Simulation summary

crystal, symmetry, system, functional, remark, result, lab value
Ag5Al4, C2/m, -, r²SCAN, -, ⟨V_Bader⟩(Ag) 19.6 Å3; ⟨V_Bader⟩(Al) 12.4 Å3, -
SrTiOsO6, C2, -, r²SCAN, -, largest spin magnetic moment in an atom-centered sphere 0.80 μB, -
Ga2MnY6, P-62m, -, r²SCAN, -, Ga 4p electron count per atom (filled states) 2.6; band center ε_4p − EF of occupied Ga states -1.35 eV, -
Cs2GeCl6, Fm-3m, -, r2SCAN+rVV10 shifted to the HSE06 gap, -, refractive index extrapolated to infinite wavelength 1.76; optical permittivity ε_opt 3.10; real refractive index (589 nm) 1.79; Abbe number (νd) 34; photon energy at which the direct absorption coefficient reaches 1 μm⁻¹ 3.89 eV; computed excess of the optical onset over the energy gap 0.43 eV, "refractive index 1.68 (I1_1, at 589 nm)"
Ti2TaMn3, P4/mmm, -, PET-OMat-S (machine-learned potential), -, Hill-averaged shear modulus GH 67.40 GPa; isotropic Young's modulus in the Voigt–Reuss–Hill (VRH) scheme 179.5 GPa; elastic constant C11 320.7 GPa; elastic constant C12 109.8 GPa; elastic constant C13 106.5 GPa; elastic constant C33 312.4 GPa, -
FePt2Pd6, C2/m, +3% shear strain between [001] and [010], HSE, -, density of states within about 0.2 eV of the Fermi energy 0.479 states/eV per atom; spin polarisation of the electronic states near the Fermi level -49.26 %; largest atomic spin magnetic moment 3.827 μB, -
sodium aluminium diphosphate (NaAlP2O7), P21/c, -, r²SCAN, -, elastic constant C11 210 GPa; elastic constant C12 53.9 GPa; elastic constant C13 59.8 GPa; elastic constant C22 136 GPa; elastic constant C23 61.8 GPa; elastic constant C33 211 GPa, -
"a-Ti-B-Ta (38 at.% B and 11 at.% Ta, balance Ti)", -, -, r²SCAN, a learned potential made the glass, density (d) 6.279 g/cm³; formation energy -0.368 eV/atom, -